{"formula": "Pb2MnV2O8(OH)", "sg": "P21/m", "xc": "r²SCAN+U shifted to the HSE06 gap", "refractive index for 589 nm light polarised parallel to the b-axis": 2.19, "index of refraction for 589 nm light polarized perpendicular to the bc-plane": 2.22, "refractive index nc at 589 nm": 2.34}
{"formula": "UTlLiSe3", "sg": "Cmcm", "xc": "r²SCAN+rVV10 shifted to the HSE06 gap", "refractive index n along [100] at λ = 589 nm": 2.87, "refractive index for 589 nm light polarised parallel to the b-axis": 2.64, "refractive index nc at 589 nm": 2.85}
{"formula": "In3I2Cl", "sg": "I4/mmm", "xc": "r²SCAN+rVV10 shifted to the HSE06 gap", "index of refraction at 589 nm for light polarized perpendicular to the c-axis": 3.05, "refractive index nc at 589 nm": 2.96}
{"formula": "C14H10O5", "sg": "P-1", "xc": "r²SCAN+rVV10 shifted to the HSE06 gap", "index of refraction at 589 nm for light polarized 30° from the c-axis": 1.66, "refractive index at 589 nm in a direction 25° from the a axis": 1.83, "refractive index at 589 nm for light polarized at 42° to b": 2.13}